DFT results

YRh2P2 (P4/nmm, no. 129)
functional: r2SCAN
absorption cross section per unit volume of a small sphere in water from 400 to 700 nm: 15 μm²/μm³
absorption cross section per unit volume of a small sphere in water from 700 to 1350 nm: 6.5 μm²/μm³

La2NiPdN (P4/mmm)
functional: r2SCAN
absorption cross section per unit volume of a small sphere in water from 400 to 700 nm: 20 μm²/μm³
absorption cross section per unit volume of a small sphere in water from 700 to 1350 nm: 7.2 μm²/μm³